Calculated properties

1. Br4 I1 Na1 Sn2 (space group No. 12): r2SCAN+rVV10 calculated direct gap Eg^dir 2.49 eV, calculated Eg^SOC 2.33 eV
2. green phase BaY₂CuO₅: r2SCAN+U minimum copper–oxygen bond distance d_min 1.98 Å, minimum yttrium–oxygen bond distance d_min 2.27 Å, minimum barium–oxygen bond distance d_min 2.61 Å
3. La7 Nb3 O30 W4 (space group No. 2): r²SCAN average Bader volume of La 17.5 Å³, average Bader volume of Nb 9.3 Å³, average Bader volume of W 9.0 Å³, average Bader volume of O 13.2 Å³
4. Al1 Fe2 Zn1 (space group No. 139), ferromagnetic: HSE12 calculated electronic band gap 0.00 eV